| formula | symmetry | method | remark | result |
|---|---|---|---|---|
| Mn₃FePt₁₂ | P4/mmm, No. 123 | r²SCAN | - | mean Bader basin volume (Mn) 9.6 Å³; mean Bader basin volume (Fe) 9.5 Å³; mean Bader basin volume (Pt) 16.7 Å³ |
| Ni₉ZnSi₂ | P4/mmm, No. 123 | r²SCAN | - | permittivity at 633 nm (ε1) -12; permittivity at 633 nm (ε2) 26 |
| ZrTaC₂ | I4₁/amd, No. 141 | r2SCAN+rVV10 | - | volume 12 Å³/atom |
| YLaAl₄ | F4̄3m, No. 216 | SOGGA | without LO-TO splitting | top optical phonon 373 cm-1 |